According to r²SCAN, CaZr2Pd3 intermetallic (P4/mmm) has a nearest-neighbour Zr–Pd distance of 2.76 Å and a nearest-neighbour Ca–Pd distance of 3.25 Å.

At the r²SCAN+rVV10 level, HgSe (mercury selenide) (Pm-3n) shows a DOS at E_F with SOC of 0.00 per eV per atom.

According to r²SCAN, CaScO(BO3) (Pnma) (remark: without LO-TO splitting) has a top zone-centre optical mode of 1363 cm⁻¹.

According to HSE06 with spin–orbit coupling, free carriers (electrons) in Ba2Si3O8 (P2_1) has a thermopower S with 1e+18 carriers/cm³ at 900 K of -534 uV/K, a thermopower S with 1e+19 carriers/cm³ at 900 K of -337 uV/K and a thermopower S with 1e+20 carriers/cm³ at 900 K of -150 uV/K.

According to PET-OMAD-S (machine-learned potential), NbVMo2B4 (Amm2) has a bulk modulus B of 261 GPa.

According to r²SCAN, a neutral Ca vacancy in CaRhGeSi2 (I4mm) (25-atom cell) has a near-Fermi-level density of states (DOS, window half-width ≈ 0.4 eV) of 0.402 states/eV per atom.

According to r²SCAN, HfMn3Pd12 intermetallic (P4/mmm) has a mean Bader charge on hafnium atoms of 1.86 e, a mean Bader charge on manganese atoms of 0.96 e and a mean Bader charge on palladium atoms of -0.40 e.

At the r²SCAN level, LaMgIr2Ge2 (lanthanum magnesium iridium germanide) (P-3m1) shows a G-modulus of 22.3 GPa, an elastic modulus of 63.0 GPa, a Poisson's ratio σ of 0.42, a crystal density of 10.1 g/cm³, a hydrostatic bulk modulus of 120 GPa and a universal anisotropy index A^U of 15.

According to r²SCAN+rVV10, RhSnS3 (rhodium tin sulfide) (P2_1/m) has a G-modulus of 25.5 GPa, an elastic modulus of 65.3 GPa, a Poisson's ratio σ of 0.28, a crystal density of 5.34 g/cm³, a hydrostatic bulk modulus of 41.8 GPa and a universal anisotropy index A^U of 2.7.

According to r²SCAN+rVV10, a film of F-43m BeSe (110) on Amm2 BaTiO3 (100) has an ideal work of separation of 0.554 J m⁻², a shortest interfacial contact distance of 1.49 Å and a dipole-induced potential shift at the interface of 0.448 eV.

At the r²SCAN+U level, HfVO4 (P2/c) shows a maximum spin moment within an atomic sphere of 0.78 μB.

According to HSE06 without spin-orbit coupling, averaged at 300 K, over all directions, Mg2Be6Te3Se5 (Pm) (carriers: holes) has an average effective mass of holes in HSE06 neglecting spin–orbit interaction of 0.72 m0.

At the r²SCAN with HSE06 band edges level, a vacancy on the F sublattice in La(CO3)F (P-62m) (Wyckoff site 1a, x = 0, y = 0, z = 0) (remark: The perfect crystal gains by a distortion that a defect or a carrier set off in another calculation, so it is probably unstable at 0 K, and these numbers are for the undistorted form; From another starting structure this defect rearranged the whole cell, so a lower form exists, its energies are upper limits, and its levels may be wrong) shows a PL band width W(300 K) for hole capture by the 0 state of 0.72 eV.

According to r²SCAN, NaLuO2 (sodium lutetium oxide) (R-3m) has a m_e* of 0.40 m0.

At the r²SCAN level, wurtsalt ZnZrN2 (P3m1) shows a phonon thermal conductivity κ_ph in the direction where it is highest, from the Boltzmann equation with r2SCAN at room temperature of 8.31 W m⁻¹ K⁻¹.

At the r²SCAN+rVV10 level, Rb4La3YS8 (rubidium lanthanum yttrium sulfide) (R-3m) shows a ΔE(VB1–VB2) of 0.00 eV.

According to r²SCAN+U, NaCeP4O12 (P2_1/c) has a formation enthalpy of -2.75 eV/atom.

According to r²SCAN with HSE06 band edges, O vacancy in BaAl2Sb2O7 (R32) (site 18f at -0.0 0.59 0.07, in the growth that favours it most) has a formation energy ΔE_f with the Fermi level at the center of the bandgap of 2.44 eV.

According to r²SCAN, MnFe8 intermetallic (I4/mmm) has a near-Fermi-level density of states (DOS, window half-width ≈ 0.2 eV) of 0.490 states/eV per atom, a degree of spin polarisation around E_F of 5.65 % and a maximum site-projected spin moment of 2.530 μB.

At the r²SCAN+rVV10 level, Sn4As3 (tin arsenide) (R-3m) shows an rms vibrational amplitude of tin along a single axis at T = 298 K of 0.108 Å and an rms vibrational amplitude of arsenic along a single axis at T = 298 K of 0.098 Å.

At the r²SCAN level, alpha-SrTa2O6 shows an average on-site force constant of Sr of 115 N/m, an average on-site force constant of Ta of 506 N/m and an average on-site force constant of O of 227 N/m.

At the SevenNet-0 (machine-learned potential) level, Ag7Sn (Fm-3m) (+0.5% biaxial strain in the (111) plane) shows a lowest ω_opt(Γ) (< 0 if imaginary) of 53.60 cm⁻¹.

At the r²SCAN level, Sc6MnSb2 (P-62m) shows a number of electrons in occupied 3d states per Sc atom of 1.9, a band center ε_3d − E_F of occupied Sc states of -1.61 eV, a number of electrons in occupied 3d states per Mn atom of 5.6, a band center ε_3d − E_F of occupied Mn states of -2.90 eV, a number of electrons in occupied 5s states per Sb atom of 1.6 and a band center ε_5s − E_F of occupied Sb states of -10.22 eV.

At the r²SCAN level, Ru2TiGa (P4/mmm) shows a volume per atom of 13.9 Å³ per atom.